iron gold oxide (FeAuO2) (P41212) was studied in PBEsol+DMFT at 600 K with no U on the anions, paramagnetic, at long wavelengths, where its DMFT refractive index n in the long-wavelength limit equals 2.22.